DFT results

SnZnSbAs [R3m]; r2SCAN+rVV10 (remark: without LO-TO splitting); maximum zone-center phonon frequency (no LO-TO splitting) 234 1/cm
GaAl3O6 [R-3], interstitial O; r2SCAN with HSE06 band edges (remark: further charges may be stable); ZPL energy for hole capture by the -2 charge state 3.80 eV; Franck–Condon relaxation energy on hole trapping by the -2 charge state 1.83 eV; mean phonon energy E_ph for capture of a hole by the -2 charge state 50 meV; lower bound on the Huang–Rhys factor S for hole capture in charge state -2 36.6; classical barrier for nonradiative hole capture in charge state -2 0.53 eV; E_em (radiative h⁺ capture, initial charge -2) 1.97 eV
InTlAs₂O₇ [P-1]; DFT-r2SCAN; shortest As–O distance 1.66 angstrom; shortest In–O distance 2.10 angstrom; shortest Tl–O distance 2.75 angstrom
Pt₃PdGe₂ [Pmc2₁]; DFT-r2SCAN; enthalpy of formation -0.4 eV atom⁻¹
hexagonal gallium mononitride, F_{N}-Sn_{Ga} complex; DFT-HSE06; total magnetic moment in charge state +3 0 μB; total magnetic moment in charge state +1 0 μB
V₅Ba₅O₁₄ [P-3m1]; DFT-HSE06; largest single-site spin moment (m_max) 2.196 μB
SnIn₃Zn₄Ba₂ [C222], Co_{Zn} center (site 2 of 3), substitution level 1/12; SevenNet-0 (machine-learned potential); substitutional energy 1.1 eV
Cu₂YLiP₂, (10-10) surface slab, about 14 Å thick, with gold in place of the outermost copper; DFT-PBEsol; near-Fermi-level density of states (DOS, window half-width ≈ 0.2 eV) 0.165 states/eV per atom